Computed values

With r2SCAN+rVV10, we obtain for Na3NiGe3 in Cmcm a magnetization M of 0.00 μB/atom. Calculations on Y2Ti3WO12 in P2_1/c with r2SCAN yield a magnetization M of 0.00 μB/atom. Calculations on Li4Y3Ni4Sb4 in P-43m with r2SCAN yield a magnetization M of 0.00 μB/atom. With r2SCAN, we obtain for Rb2CoMn2S4 in C222 a magnetization M of 0.00 μB/atom.